PBEsol+DMFT predicts that Fe2CoNiB4 (Amm2) (+0.5% biaxial strain in the (010) plane) has an electronic heat capacity coefficient γ of 28.264 mJ/(mol K²). r²SCAN predicts that Pt$_5$Ga$_2$Al (Pbam, orthorhombic) has an energy above hull of 23 meV/atom, a cohesive energy of 5.42 eV/atom, a states at Fermi level of 0.27 per eV per atom, an unenhanced Sommerfeld coefficient of 5.12 mJ/(mol K²), a density of 16.05 g/cm³ and a formation energy with spin-orbit coupling of -0.671 eV/atom. PBEsol+DMFT predicts that Ta$_4$FeIr$_3$ (I4/mmm, tetragonal) has an electronic heat capacity coefficient γ of 18.752 mJ/(mol K²). r²SCAN+rVV10, harmonic predicts that SrPdS$_2$ (I4$_1$/amd, tetragonal) has a ratio of the lowest phonon gap's upper edge to its lower (1 if there is no gap) by r2SCAN of 1.1, a zero-point energy by r2SCAN of 36.0 meV per atom and a vibrational entropy at 298 K by r2SCAN of 125.2 J/(mol K). PBEsol+DMFT gives Mo$_2$Al$_3$ (Fdd2, orthorhombic) an electronic heat capacity coefficient γ of 8.915 mJ/(mol K²). r²SCAN gives La$_4$NiRh$_3$ (Pmm2, orthorhombic) an energy above hull of 20 meV/atom, a cohesive energy of 5.25 eV/atom, a states at Fermi level of 0.42 per eV per atom, an unenhanced Sommerfeld coefficient of 7.92 mJ/(mol K²) and a density of 8.17 g/cm³. r²SCAN gives KNaRu$_2$O$_8$ (C2/m, monoclinic) an energy above hull of 44 meV/atom, a cohesive energy of 4.26 eV/atom, a states at Fermi level of 0.41 per eV per atom, an unenhanced Sommerfeld coefficient of 11.5 mJ/(mol K²) and a density of 3.44 g/cm³. r²SCAN predicts that CaPt$_5$P (P4/mmm, tetragonal) has an energy above hull of 85 meV/atom, a cohesive energy of 5.49 eV/atom, a states at Fermi level of 0.33 per eV per atom, an unenhanced Sommerfeld coefficient of 5.53 mJ/(mol K²), a density of 15.42 g/cm³ and a formation energy with spin-orbit coupling of -0.602 eV/atom. r²SCAN predicts that Pd6CuZn5 (Cmmm) has an energy above hull of 0.0 meV/atom, a cohesive energy of 3.53 eV/atom, a states at Fermi level of 0.22 per eV per atom, an unenhanced Sommerfeld coefficient of 6.1 mJ/(mol K²) and a density of 10.32 g/cm³. r²SCAN+rVV10 predicts that melt-quenched amorphous La$_{21.8}$Hf$_{15.2}$O$_{63}$ (remark: a learned potential made the glass) has a vibrational entropy at 300 K of 2.91 k_B per atom and a zero-point energy of 56.2 meV/atom. PBEsol+DMFT predicts that NbWSSe$_3$ (P3m1, trigonal) has an electronic heat capacity coefficient γ of 7.896 mJ/(mol K²). r²SCAN gives RhSn$_2$ (I4/mcm, tetragonal) an energy above hull of 51 meV/atom, a cohesive energy of 4.34 eV/atom, a states at Fermi level of 0.39 per eV per atom, an unenhanced Sommerfeld coefficient of 2.76 mJ/(mol K²), a density of 9.56 g/cm³ and a formation energy with spin-orbit coupling of -0.350 eV/atom. Measurements on RhSn2 (CoGe2 type) find a density of 9.39 g/cm³ (low-temperature form). PBEsol+DMFT gives PdNi$_4$Ag (F$\bar{4}$3m, cubic) (with the lattice vectors of PdCu$_4$Ag) an electronic heat capacity coefficient γ of 213.30 mJ/(mol K²). r²SCAN+rVV10 gives Y$_5$Te$_6$ (C2/m, monoclinic) an energy above hull of 0.0 meV/atom, a cohesive energy of 5.00 eV/atom, a states at Fermi level of 0.44 per eV per atom, an unenhanced Sommerfeld coefficient of 11.4 mJ/(mol K²), a density of 5.90 g/cm³ and a formation energy with spin-orbit coupling of -1.654 eV/atom. r²SCAN predicts that Mg7Ni2Cu2 (C2/m) has an energy above hull of 87 meV/atom, a cohesive energy of 2.67 eV/atom, a states at Fermi level of 0.41 per eV per atom, an unenhanced Sommerfeld coefficient of 10.6 mJ/(mol K²) and a density of 3.78 g/cm³. r²SCAN gives Co₂InNRu (P4/mmm, tetragonal) an energy above hull of 116 meV/atom, a cohesive energy of 4.54 eV/atom, a states at Fermi level of 0.37 per eV per atom, an unenhanced Sommerfeld coefficient of 4.35 mJ/(mol K²) and a density of 9.53 g/cm³.